Calculated properties

formula; symmetry; functional; remark; result
orthorhombic HfNb₂C₂; Immm; r²SCAN; -; "elastic tensor component C11 443 GPa; elastic tensor component C12 91.5 GPa; elastic tensor component C13 112 GPa; elastic tensor component C22 552 GPa; elastic tensor component C23 106 GPa; elastic tensor component C33 341 GPa"
monoclinic Sr₂Pd₂Ga₃; C2/m; r²SCAN; -; "elastic tensor component C11 94.0 GPa; elastic tensor component C12 47.0 GPa; elastic tensor component C13 30.2 GPa; elastic tensor component C22 121 GPa; elastic tensor component C23 59.3 GPa; elastic tensor component C33 116 GPa"
monoclinic HfSbS; C2/m; r²SCAN; -; "elastic tensor component C44 15.1 GPa; elastic tensor component C55 24.6 GPa; elastic tensor component C66 54.0 GPa; elastic tensor component C15 -3.6 GPa; elastic tensor component C25 -6.3 GPa; elastic tensor component C35 -7.4 GPa"
Dy3NS3; Pnma; r²SCAN; -; "elastic tensor component C44 49.9 GPa; elastic tensor component C55 44.7 GPa; elastic tensor component C66 25.4 GPa"
Zr3Ti2Cu3; Immm; r²SCAN; -; "elastic tensor component C44 17.5 GPa; elastic tensor component C55 39.6 GPa; elastic tensor component C66 37.1 GPa"
rhombohedral NiAuF₆; R3̄; r²SCAN+U; -; "elastic tensor component C11 64.0 GPa; elastic tensor component C12 9.5 GPa; elastic tensor component C13 37.1 GPa; elastic tensor component C33 88.8 GPa; elastic tensor component C44 43.5 GPa; elastic tensor component C14 -19.5 GPa"
Er2Si2O7; C2/m; r²SCAN; -; "elastic tensor component C11 328 GPa; elastic tensor component C12 97.2 GPa; elastic tensor component C13 118 GPa; elastic tensor component C22 213 GPa; elastic tensor component C23 130 GPa; elastic tensor component C33 220 GPa"
monoclinic W₂Mo₉; C2/m; r²SCAN; -; "elastic tensor component C11 486 GPa; elastic tensor component C12 171 GPa; elastic tensor component C13 188 GPa; elastic tensor component C22 502 GPa; elastic tensor component C23 171 GPa; elastic tensor component C33 485 GPa"
SrAgGa2Si; Imm2; r²SCAN; -; "elastic tensor component C11 114 GPa; elastic tensor component C12 39.9 GPa; elastic tensor component C13 45.2 GPa; elastic tensor component C22 110 GPa; elastic tensor component C23 35.8 GPa; elastic tensor component C33 133 GPa"
monoclinic NiCo₂Se₆; C2/m; r²SCAN+rVV10; elastically unstable; "elastic tensor component C11 52.5 GPa; elastic tensor component C12 59.4 GPa; elastic tensor component C13 42.5 GPa; elastic tensor component C22 146 GPa; elastic tensor component C23 70.4 GPa; elastic tensor component C33 121 GPa"
Fe2Zn3; I4/mmm; r²SCAN; -; "elastic tensor component C11 266 GPa; elastic tensor component C12 23.5 GPa; elastic tensor component C13 89.8 GPa; elastic tensor component C33 178 GPa; elastic tensor component C44 68.7 GPa; elastic tensor component C66 8.4 GPa"
La2Ga3Al5; Ibam; r²SCAN; -; "elastic tensor component C44 21.6 GPa; elastic tensor component C55 35.5 GPa; elastic tensor component C66 37.6 GPa"
orthorhombic BaVO₃Cl; Pnma; r²SCAN; -; "elastic tensor component C44 23.9 GPa; elastic tensor component C55 23.7 GPa; elastic tensor component C66 17.5 GPa"
monoclinic HfZr₂Pd₄As₄; Pm; r²SCAN; -; "elastic tensor component C11 179 GPa; elastic tensor component C12 104 GPa; elastic tensor component C13 89.8 GPa; elastic tensor component C22 201 GPa; elastic tensor component C23 111 GPa; elastic tensor component C33 245 GPa"
monoclinic Y₈CuGa₂; C2/m; r²SCAN; -; "elastic tensor component C11 72.6 GPa; elastic tensor component C12 36.2 GPa; elastic tensor component C13 40.2 GPa; elastic tensor component C22 87.3 GPa; elastic tensor component C23 39.1 GPa; elastic tensor component C33 69.4 GPa"
GdWO4Cl; C2/m; r²SCAN; -; "elastic tensor component C44 14.3 GPa; elastic tensor component C55 32.4 GPa; elastic tensor component C66 4.3 GPa; elastic tensor component C15 9.7 GPa; elastic tensor component C25 -2.5 GPa; elastic tensor component C35 -4.3 GPa"
rhombohedral SrNiCr₂O₈; R3̄; r²SCAN+U; -; "elastic tensor component C11 126 GPa; elastic tensor component C12 41.0 GPa; elastic tensor component C13 40.6 GPa; elastic tensor component C33 79.5 GPa; elastic tensor component C44 39.5 GPa; elastic tensor component C14 12.2 GPa"
monoclinic NbPd₂Te₃; P2₁/m; r²SCAN+rVV10; -; elastic tensor component C46 12.4 GPa
tetragonal Y₄NiRu₃; I4/mmm; r²SCAN; -; "elastic tensor component C11 174 GPa; elastic tensor component C12 88.3 GPa; elastic tensor component C13 66.0 GPa; elastic tensor component C33 193 GPa; elastic tensor component C44 40.7 GPa; elastic tensor component C66 62.1 GPa"
monoclinic RbFeCl₃; C2/c; r²SCAN+U; -; "elastic tensor component C44 0.7 GPa; elastic tensor component C55 1.8 GPa; elastic tensor component C66 5.6 GPa; elastic tensor component C15 0.1 GPa; elastic tensor component C25 0.8 GPa; elastic tensor component C35 3.6 GPa"
6H-ZnSe; P6₃mc; r²SCAN; -; "elastic tensor component C11 108 GPa; elastic tensor component C12 49.0 GPa; elastic tensor component C13 37.3 GPa; elastic tensor component C33 122 GPa; elastic tensor component C44 25.6 GPa"
tetragonal Rh₄IrGa₅; P4/mmm; r²SCAN; -; "elastic tensor component C11 307 GPa; elastic tensor component C12 173 GPa; elastic tensor component C13 171 GPa; elastic tensor component C33 311 GPa; elastic tensor component C44 80.1 GPa; elastic tensor component C66 80.6 GPa"
MgCoSi2; Cmcm; r²SCAN; -; "elastic tensor component C44 81.7 GPa; elastic tensor component C55 130 GPa; elastic tensor component C66 84.4 GPa"
tetragonal YAgS₂; P4̄2₁m; r²SCAN; -; "elastic tensor component C11 111 GPa; elastic tensor component C12 58.7 GPa; elastic tensor component C13 50.5 GPa; elastic tensor component C33 100 GPa; elastic tensor component C44 32.2 GPa; elastic tensor component C66 47.7 GPa"
tetragonal Sr₂Pd₃AgAl₄; P4̄m2; r²SCAN; -; "elastic tensor component C11 117 GPa; elastic tensor component C12 49.6 GPa; elastic tensor component C13 75.3 GPa; elastic tensor component C33 95.5 GPa; elastic tensor component C44 29.3 GPa; elastic tensor component C66 14.3 GPa"
tetragonal Ca₂LaInN; P4/mmm; r²SCAN+rVV10; -; "elastic tensor component C11 95.4 GPa; elastic tensor component C12 33.4 GPa; elastic tensor component C13 41.1 GPa; elastic tensor component C33 126 GPa; elastic tensor component C44 45.2 GPa; elastic tensor component C66 39.1 GPa"
monoclinic C₅H₅AgO₄; C2/c; r²SCAN+rVV10; -; elastic tensor component C46 -4.9 GPa
monoclinic HgBi₂; C2/c; r²SCAN+rVV10; -; elastic tensor component C46 -0.6 GPa
monoclinic Au₃Sn₂Bi₂; C2/m; r²SCAN+rVV10; -; "elastic tensor component C11 87.9 GPa; elastic tensor component C12 49.5 GPa; elastic tensor component C13 61.9 GPa; elastic tensor component C22 99.5 GPa; elastic tensor component C23 54.9 GPa; elastic tensor component C33 126 GPa"
orthorhombic La₄PtSi₃; Pmm2; r²SCAN; -; "elastic tensor component C11 109 GPa; elastic tensor component C12 57.3 GPa; elastic tensor component C13 49.5 GPa; elastic tensor component C22 119 GPa; elastic tensor component C23 52.8 GPa; elastic tensor component C33 86.5 GPa"
orthorhombic NiPt₆Al; Fmmm; r²SCAN; -; "elastic tensor component C44 80.3 GPa; elastic tensor component C55 64.4 GPa; elastic tensor component C66 109 GPa"
orthorhombic Pb₂O₃; Cmcm; r²SCAN+rVV10; -; "elastic tensor component C44 48.9 GPa; elastic tensor component C55 39.3 GPa; elastic tensor component C66 14.6 GPa"